Task: estimate the HSE06 result for monoclinic Li16FeTi6NbSi8O41 (space group Pm).
Answer: computed band gap 3.34 eV

Q: What does r2SCAN give for tetragonal Ga9AgSc2 (space group P4/mmm)?
A: The interband ε2 (0.5 eV) is 105, the interband ε2 (0.75 eV) is 78, the interband ε2 (1 eV) is 73, the interband ε2 (1.25 eV) is 61, the interband ε2 (1.5 eV) is 60 and the interband ε2 (2 eV) is 34.

Task: estimate the r2SCAN result for orthorhombic Os2Re (space group Cmcm).
Answer: net magnetic moment 0.00 μB/atom

Q: What does r2SCAN give for Ti2Mo2C3 (space group C2/m)?
A: The mean Bader basin volume (Ti) is 8.5 Å³, the mean Bader basin volume (Mo) is 14.7 Å³ and the mean Bader basin volume (C) is 10.9 Å³.